First-principles data

Compound; Space group; Functional; Result
Na2CaOsCl8; P2/m; r2SCAN+rVV10; spacing between the uppermost valence band and the next one of like spin 0.45 eV
BaCl8H2Mn; C2/m; r2SCAN+U+rVV10; spacing between the uppermost valence band and the next one of like spin 0.16 eV
Br6CeIn2Tl; R3; r2SCAN+U; "spacing between the uppermost valence band and the next one of like spin 0.24 eV; energy distance to the opposite-spin VBM 0.23 eV"
CuGdSe3Sr; Pnma; r2SCAN+rVV10; spacing between the uppermost valence band and the next one of like spin 0.01 eV